Simulation summary

LDA predicts that Cs2TaBr6 (space group P-3m1) has a ΔHf of -1.81 eV atom⁻¹.

r2SCAN+rVV10 predicts that orthorhombic Dy3GaS6 (space group No. 36) has a ΔHf of -2.04 eV atom⁻¹.

GGA-PBEsol gives hexagonal LiZr3C2 (space group No. 194) a ΔHf of -0.59 eV atom⁻¹.

r2SCAN+D4+SOC predicts that monoclinic C3H5AuFN (space group No. 11) has a ΔHf of -0.23 eV atom⁻¹.

LDA gives hexagonal SrCaNCl (space group No. 186) (remark: doubtful: it includes the strain energy of another functional's geometry) a ΔHf of -1.78 eV atom⁻¹.

r2SCAN+U+rVV10 gives monoclinic Li3Tl3CrBr8 (space group No. 12) a ΔHf of -1.22 eV atom⁻¹.

r2SCAN+rVV10 gives rhombohedral Sr2PtGa (space group No. 160) a ΔHf of -0.70 eV atom⁻¹.

LAK predicts that tetragonal Li2SrP2 (space group No. 139) has a ΔHf of -0.94 eV atom⁻¹.

TM gives cubic MgInBi (space group No. 216) a ΔHf of -0.03 eV atom⁻¹.

r²SCAN predicts that cubic Zr3In (space group No. 221) has a ΔHf of -0.30 eV atom⁻¹.

SCAN predicts that hexagonal CaYPd4Mg2 (space group No. 187) (remark: doubtful: it includes the strain energy of another functional's geometry) has a ΔHf of -0.80 eV atom⁻¹.

MS2 predicts that α-BiTaO4 has a ΔHf of -2.24 eV atom⁻¹.

r2SCAN+U gives monoclinic Ba2GdMoO6 (space group No. 12) a ΔHf of -3.04 eV atom⁻¹.

r²SCAN predicts that tetragonal Ti4MnCo (space group No. 123) has a ΔHf of -0.13 eV atom⁻¹.

HSE06 predicts that CuAgB2Se4 (space group P-1) has a ΔHf of -0.12 eV atom⁻¹.

r²SCAN gives KMnHfS3 (space group Cmcm) a ΔHf of -1.51 eV atom⁻¹.